Simulation summary

Within HSE06, hexagonal NbIrCo (P6$_{3}$/mmc) (+3.6% uniaxial deformation along [11-20], cell otherwise fixed) is found to have a lowest optical phonon frequency at Γ (imaginary shown as negative) of 91.78 1/cm.